* NpVF$_6$ (space group Fm-3m, no. 225): r²SCAN+U average partial charge on neptunium by Bader partitioning 2.80 e, average partial charge on vanadium by Bader partitioning 1.74 e, average partial charge on fluorine by Bader partitioning -0.76 e
* Cu5MoCl12 (space group C2/m): r²SCAN+U+rVV10 average partial charge on copper by Bader partitioning 0.94 e, average partial charge on molybdenum by Bader partitioning 1.75 e, average partial charge on chlorine by Bader partitioning -0.54 e
* La6SbTe3S2 (space group C2/m): r²SCAN+rVV10 average partial charge on lanthanum by Bader partitioning 1.52 e, average partial charge on antimony by Bader partitioning -1.76 e, average partial charge on tellurium by Bader partitioning -1.38 e, average partial charge on sulfur by Bader partitioning -1.62 e
* Y2RhSn4 (space group Amm2): DFT-r2SCAN average partial charge on yttrium by Bader partitioning 1.63 e, average partial charge on rhodium by Bader partitioning -1.23 e, average partial charge on tin by Bader partitioning -0.51 e
* Pb$_2$In$_3$PaTe$_6$ (space group C2/m, no. 12): r²SCAN+rVV10 average partial charge on lead by Bader partitioning 0.75 e, average partial charge on indium by Bader partitioning 0.55 e, average partial charge on protactinium by Bader partitioning 1.83 e, average partial charge on tellurium by Bader partitioning -0.83 e